DFT results

Q: What does r²SCAN+U give for Sr3CoScO6 (R-3c)?
A: The highest phonon frequency is 631 cm-1, the highest longitudinal phonon frequency at gamma is 631 cm-1, the mean phonon frequency is 323 cm-1, the Debye temperature of the mean phonon frequency is 620 K, the widest phonon gap is 0 cm-1 and the zero point energy is 60.1 meV/atom.

Q: What does r²SCAN+U give for Mn<sub>3</sub>Cr<sub>4</sub>CmO<sub>12</sub> (Im-3)?
A: The highest phonon frequency is 688 cm-1, the highest longitudinal phonon frequency at gamma is 667 cm-1, the mean phonon frequency is 386 cm-1, the Debye temperature of the mean phonon frequency is 740 K, the widest phonon gap is 30 cm-1 and the zero point energy is 71.7 meV/atom.

Task: estimate the r²SCAN+rVV10 result for C8H12S2 (Cmce).
Answer: highest phonon frequency 3160 cm-1, mean phonon frequency 1215 cm-1, Debye temperature of the mean phonon frequency 2331 K, widest phonon gap 1327 cm-1, zero point energy 226.0 meV/atom and isochoric specific heat at 298 K 1.11 J/(g K)

Task: estimate the r2SCAN result for HoLiS<sub>2</sub> (R-3m).
Answer: highest phonon frequency 363 cm-1, highest longitudinal phonon frequency at gamma 362 cm-1, mean phonon frequency 191 cm-1, Debye temperature of the mean phonon frequency 366 K, widest phonon gap 0 cm-1 and zero point energy 35.5 meV/atom

Q: What does r2SCAN give for CuScOS (P4/nmm)?
A: The highest phonon frequency is 668 cm-1, the highest longitudinal phonon frequency at gamma is 635 cm-1, the mean phonon frequency is 258 cm-1, the Debye temperature of the mean phonon frequency is 494 K, the widest phonon gap is 0 cm-1 and the zero point energy is 47.9 meV/atom.

Q: What does r2SCAN give for actinium oxychloride (P4/nmm)?
A: The highest phonon frequency is 513 cm-1, the highest longitudinal phonon frequency at gamma is 512 cm-1, the mean phonon frequency is 206 cm-1, the Debye temperature of the mean phonon frequency is 395 K, the widest phonon gap is 70 cm-1 and the zero point energy is 38.3 meV/atom.

Task: estimate the r2SCAN result for YCaP<sub>7</sub>O<sub>20</sub> (C2/c).
Answer: highest phonon frequency 1384 cm-1, mean phonon frequency 530 cm-1, Debye temperature of the mean phonon frequency 1017 K, widest phonon gap 136 cm-1, zero point energy 98.6 meV/atom and isochoric specific heat at 298 K 0.680 J/(g K)

Q: What does r²SCAN+rVV10 give for Zr2Br3Cl3 (P-62m)?
A: The highest phonon frequency is 332 cm-1, the highest longitudinal phonon frequency at gamma is 331 cm-1, the mean phonon frequency is 153 cm-1, the Debye temperature of the mean phonon frequency is 293 K, the widest phonon gap is 50 cm-1 and the zero point energy is 28.4 meV/atom.

Task: estimate the r2SCAN result for V<sub>3</sub>LaO<sub>9</sub> (C222<sub>1</sub>).
Answer: highest phonon frequency 1044 cm-1, highest longitudinal phonon frequency at gamma 1039 cm-1, mean phonon frequency 390 cm-1, Debye temperature of the mean phonon frequency 748 K, widest phonon gap 102 cm-1 and zero point energy 72.6 meV/atom

Task: estimate the r²SCAN+U result for UMoO5 (Pcca, orthorhombic).
Answer: highest phonon frequency 1024 cm-1, highest longitudinal phonon frequency at gamma 987 cm-1, mean phonon frequency 342 cm-1, Debye temperature of the mean phonon frequency 657 K, widest phonon gap 93 cm-1 and zero point energy 63.7 meV/atom

Q: What does r²SCAN+rVV10 give for PtBa<sub>2</sub> (R-3m)?
A: The highest phonon frequency is 108 cm-1, the mean phonon frequency is 70 cm-1, the Debye temperature of the mean phonon frequency is 135 K, the widest phonon gap is 0 cm-1, the zero point energy is 13.1 meV/atom and the isochoric specific heat at 298 K is 0.158 J/(g K).

Task: estimate the r²SCAN+U result for Al2VO5 (Cmcm).
Answer: highest phonon frequency 923 cm-1, highest longitudinal phonon frequency at gamma 921 cm-1, mean phonon frequency 453 cm-1, Debye temperature of the mean phonon frequency 870 K, widest phonon gap 0 cm-1 and zero point energy 84.3 meV/atom

Task: estimate the r2SCAN result for MnAg<sub>2</sub>S<sub>3</sub> (Cc).
Answer: highest phonon frequency 378 cm-1, mean phonon frequency 164 cm-1, Debye temperature of the mean phonon frequency 314 K, widest phonon gap 47 cm-1, zero point energy 30.5 meV/atom and isochoric specific heat at 298 K 0.380 J/(g K)

Q: What does r2SCAN give for AlHg<sub>2</sub>AgS<sub>4</sub> (I-42m)?
A: The highest phonon frequency is 446 cm-1, the highest longitudinal phonon frequency at gamma is 446 cm-1, the mean phonon frequency is 186 cm-1, the Debye temperature of the mean phonon frequency is 357 K, the widest phonon gap is 57 cm-1 and the zero point energy is 34.6 meV/atom.

Q: What does r2SCAN give for Al<sub>8</sub>SbAs<sub>7</sub> (F-43m)?
A: The highest phonon frequency is 394 cm-1, the mean phonon frequency is 233 cm-1, the Debye temperature of the mean phonon frequency is 448 K, the widest phonon gap is 101 cm-1, the zero point energy is 43.4 meV/atom and the isochoric specific heat at 298 K is 0.409 J/(g K).

Task: estimate the r²SCAN+rVV10 result for Ca3Te2Se (Immm).
Answer: highest phonon frequency 243 cm-1, highest longitudinal phonon frequency at gamma 243 cm-1, mean phonon frequency 134 cm-1, Debye temperature of the mean phonon frequency 257 K, widest phonon gap 0 cm-1 and zero point energy 24.9 meV/atom